1. hexagonal Zr6FePd2 (space group P-62m): r2SCAN meta-GGA reflectance (450 nm) 54 %, reflectance (550 nm) 59 %, reflectance (633 nm) 60 %, reflectance (650 nm) 61 %
2. cubic ZrRuIrGa (space group F-43m): r2SCAN meta-GGA reflectance (450 nm) 43 %, reflectance (550 nm) 52 %, reflectance (633 nm) 54 %, reflectance (650 nm) 54 %
3. hexagonal Sc6PtSe2 (space group P-62m): r2SCAN meta-GGA reflectance (450 nm) 36 %, reflectance (550 nm) 54 %, reflectance (633 nm) 58 %, reflectance (650 nm) 59 %
4. monoclinic PtAg2Ga8 (space group C2/m): r2SCAN meta-GGA reflectance (450 nm) 72 %, reflectance (550 nm) 72 %, reflectance (633 nm) 71 %, reflectance (650 nm) 71 %